Simulation summary

compound	space group	method	cell volume V [Å³]	number of formula units Z
Zr3PtAl3Ge2	P-62m, no. 189	mBEEF	155.9	1